Computed values

Formula; Space group; Method; Result
KYCrCl6; C2/c; r²SCAN+U+rVV10; "me* along b 23 m_e; conduction-band effective mass at 27° from [101] 32 m_e"
C₁₅H₁₆N₂O₃S; No. 2; r²SCAN+rVV10; "effective mass of electrons in the [11̄0] direction 11 m_e; conduction-band effective mass at 10° from [101] 47 m_e"
Sb₂Te₂O₇; No. 12; r²SCAN+rVV10; "me* (4° from a*) 0.72 m_e; me* along b 1.0 m_e; electron effective mass me* at 4° from c 3.2 m_e"
TlHg3Cl7; C2/m; r²SCAN+rVV10; "conduction-band effective mass at 19° from [101̄] 0.37 m_e; me* along b 1.1 m_e; effective mass of electrons in the [101] direction 1.7 m_e"